Sn0.52Si0.26Zn0.22O1.78 glass / r2SCAN with HSE06's shift (remark: a learned potential made the glass) / optical constant n at 633 nm 1.876
Si–C–H glass (63 at.% Si, 23 at.% C and 14 at.% H, mass density 2.222 g cm⁻³) / r2SCAN with HSE06's shift (remark: a learned potential made the glass; this method failed a lab check: refractive index) / optical constant n at 633 nm 3.421
In0.56Al0.24Si0.2O1.6 glass / r2SCAN with HSE06's shift (remark: a learned potential made the glass) / optical constant n at 633 nm 1.874
amorphous Sn45Ga37In18 oxide / r2SCAN with HSE06's shift (remark: a learned potential made the glass) / optical constant n at 633 nm 2.031